r2SCAN run on tetragonal titanium tantalum carbide Ti4TaC5 (I4/m, #87) finished: spectral reflectance R(λ) at 450 nm = 45 %, spectral reflectance R(λ) at 550 nm = 45 %, spectral reflectance R(λ) at 633 nm = 45 %, spectral reflectance R(λ) at 650 nm = 44 %
r2SCAN run on Pd12Sn3Sb (P4/mmm) finished: spectral reflectance R(λ) at 450 nm = 64 %, spectral reflectance R(λ) at 550 nm = 67 %, spectral reflectance R(λ) at 633 nm = 67 %, spectral reflectance R(λ) at 650 nm = 66 %
r2SCAN run on orthorhombic Ni2GeP (Pnma, #62) finished: spectral reflectance R(λ) at 450 nm = 49 %, spectral reflectance R(λ) at 550 nm = 56 %, spectral reflectance R(λ) at 633 nm = 61 %, spectral reflectance R(λ) at 650 nm = 62 %
r2SCAN run on trigonal CaAg3Zn8 intermetallic (P3m1, #156) finished: spectral reflectance R(λ) at 450 nm = 70 %, spectral reflectance R(λ) at 550 nm = 69 %, spectral reflectance R(λ) at 633 nm = 70 %, spectral reflectance R(λ) at 650 nm = 70 %
r2SCAN run on tetragonal V5W4Ru intermetallic (P4/mmm, #123) finished: spectral reflectance R(λ) at 450 nm = 57 %, spectral reflectance R(λ) at 550 nm = 57 %, spectral reflectance R(λ) at 633 nm = 59 %, spectral reflectance R(λ) at 650 nm = 60 %
r2SCAN run on orthorhombic Sc6PS4 (Cmcm, #63) finished: spectral reflectance R(λ) at 450 nm = 32 %, spectral reflectance R(λ) at 550 nm = 48 %, spectral reflectance R(λ) at 633 nm = 55 %, spectral reflectance R(λ) at 650 nm = 55 %
r2SCAN run on tetragonal Mg2RhPt intermetallic (P4/mmm, #123) finished: spectral reflectance R(λ) at 450 nm = 55 %, spectral reflectance R(λ) at 550 nm = 61 %, spectral reflectance R(λ) at 633 nm = 66 %, spectral reflectance R(λ) at 650 nm = 66 %
r2SCAN run on CaRhAs (I41md) finished: spectral reflectance R(λ) at 450 nm = 50 %, spectral reflectance R(λ) at 550 nm = 52 %, spectral reflectance R(λ) at 633 nm = 51 %, spectral reflectance R(λ) at 650 nm = 51 %